Computed values

r²SCAN+rVV10 run on Cs2SrTa6Cl18 in R-3, no. 148 finished: unit cell volume (hexagonal axes, 81 atoms) = 2017 Å³, volume per atom = 24.90 Å³